Simulation summary

r2SCAN meta-GGA predicts that La₃Al in Pm-3m has a total magnetic moment per atom of 0.00 Bohr magnetons per atom.
r2SCAN meta-GGA gives LiCrMnGe in F-43m an E_f of -0.21 eV/atom.
r2SCAN+D4 gives LaOBr in P4/nmm an E_f of -3.33 eV/atom.
vdW-DF3-opt2 predicts that AgIBr in P-1 has a density ρ of 5.74 g/cm3 and a total density of states (TDOS) at EF of 0.592 per eV per atom.
r2SCAN, from the optical spectrum predicts that SrMo2O6 in Fm-3m has a Drude plasma frequency of 5.21 eV.
r2SCAN meta-GGA gives Li₈Pb₃ in R-3m a density ρ of 5.41 g/cm3, an E_compound − E_competing phases of -2 meV/atom, a cohesive energy per atom of 2.31 eV/atom and a total density of states (TDOS) at EF of 0.19 per eV per atom.
r2SCAN meta-GGA predicts that AlB2-type ZrB₂ has an intrinsic resistivity at 300 K of 5.1 uOhm cm. When it is measured, the resistivity is 9.2 μΩ cm (298 K).
DFT (PBE) predicts that CaCo₂O₄ in Pmmn (remark: doubtful) has a harmonic mean of the directional hole effective masses of 4.226 m_0.
PET-OMAD-S (machine-learned potential) predicts that TaTiC2 in P4/mmm has a bulk modulus K of 271 GPa.
r2SCAN+rVV10 predicts that SbAsS₃ in C2 has a calculated direct band gap of 1.42 eV.
r2SCAN+rVV10 gives Cs₄CrP₂I₂ in P2/m a maximum on-site magnetic moment of 1.59 μ_B, a volume magnetization μ0M of 0.00 T and an energy of the lowest non-ferromagnetic order relative to the ferromagnetic state of -60 meV per magnetic atom.
r2SCAN meta-GGA gives VMo₂Re in F-43m a mean atomic volume of 14.8 Å³/atom.